According to LDA, ZrSnO4 [Cmmm, No. 65] (external pressure of 2 GPa) has an atomic volume of 12.0 Å^3/atom. According to r²SCAN, MnNi4Al6 [Immm, No. 71] has a rigidity modulus of 85 GPa and an elastic modulus (E) of 212 GPa. At the HSE06 with spin–orbit coupling level, electrons in BiTeCl [P63mc] shows a max. power factor/τ (T = 300 K) of 2.6 ×10¹⁰ W/(m K² s), a max. power factor/τ (T = 600 K) of 8.0 ×10¹⁰ W/(m K² s) and a max. power factor/τ (T = 900 K) of 14 ×10¹⁰ W/(m K² s). According to HSE06, nitrogen on the oxygen site in Y3Al5O12 garnet has a transition level ε(-/0) measured from the VBM of 2.75 eV and a transition level ε(-/0) measured down from the CBM of 3.56 eV.